We ran r2SCAN+rVV10 on Ag8 Ge1 Te6 [Pmn2₁] and found that its n(Ag 4d) per atom summed over filled states is 9.9, its centroid of the occupied Ag 4d PDOS (E_VBM = 0) is -4.10 eV, its n(Ge 4s) per atom summed over filled states is 1.4, its centroid of the occupied Ge 4s PDOS (E_VBM = 0) is -9.79 eV, its n(Ge 4p) per atom summed over filled states is 2.5 and its n(Te 5s) per atom summed over filled states is 1.8.

When In1 Na2 O4 Y1 [P2/m] is calculated with r²SCAN, the n(O 2p) per atom summed over filled states is 5.1 and the centroid of the occupied O 2p PDOS (E_VBM = 0) is -1.12 eV.

We ran r2SCAN+rVV10 on C₂H₆N₄O₄PRb [Fdd2] and found that its n(O 2p) per atom summed over filled states is 4.9, its centroid of the occupied O 2p PDOS (E_VBM = 0) is -2.32 eV, its n(N 2p) per atom summed over filled states is 4.2, its centroid of the occupied N 2p PDOS (E_VBM = 0) is -4.72 eV, its n(H 1s) per atom summed over filled states is 0.5 and its centroid of the occupied H 1s PDOS (E_VBM = 0) is -7.20 eV.

We ran r²SCAN on Al1 Ga1 Ge1 Mg1 [Pm] and found that its n(Ga 4s) per atom summed over filled states is 1.2, its normalized first moment of the occupied Ga 4s projected density of states about EF is -6.13 eV, its n(Ga 4p) per atom summed over filled states is 2.3, its normalized first moment of the occupied Ga 4p projected density of states about EF is -3.93 eV, its n(Al 3p) per atom summed over filled states is 2.0 and its normalized first moment of the occupied Al 3p projected density of states about EF is -4.50 eV.

We ran r2SCAN+rVV10 on rock-salt LaP [Fm-3m] and found that its n(La 5d) per atom summed over filled states is 1.9, its n(La 4f) per atom summed over filled states is 0.2, its normalized first moment of the occupied La 4f projected density of states about EF is -1.13 eV, its n(P 3p) per atom summed over filled states is 4.0 and its normalized first moment of the occupied P 3p projected density of states about EF is -1.49 eV.

We ran r²SCAN on double perovskite Pr₂MgIrO₆ and found that its n(Pr 5d) per atom summed over filled states is 1.2, its centroid of the occupied Pr 5d PDOS (E_VBM = 0) is -4.31 eV, its n(Ir 5d) per atom summed over filled states is 6.7, its centroid of the occupied Ir 5d PDOS (E_VBM = 0) is -3.56 eV, its n(O 2p) per atom summed over filled states is 5.0 and its centroid of the occupied O 2p PDOS (E_VBM = 0) is -3.90 eV.

We ran r²SCAN on CoGaAl [Pnma] and found that its n(Co 3d) per atom summed over filled states is 8.1, its normalized first moment of the occupied Co 3d projected density of states about EF is -1.69 eV, its n(Ga 4s) per atom summed over filled states is 1.1, its normalized first moment of the occupied Ga 4s projected density of states about EF is -6.92 eV, its n(Ga 4p) per atom summed over filled states is 2.2 and its normalized first moment of the occupied Ga 4p projected density of states about EF is -3.54 eV.

We ran r2SCAN+rVV10 on Tl2YNpSe4 [P2/m] and found that its n(Tl 6s) per atom summed over filled states is 1.9, its centroid of the occupied Tl 6s PDOS (E_VBM = 0) is -5.27 eV, its n(Tl 6p) per atom summed over filled states is 0.9, its n(Y 4d) per atom summed over filled states is 1.8, its n(Np 6d) per atom summed over filled states is 2.0 and its n(Np 5f) per atom summed over filled states is 4.2.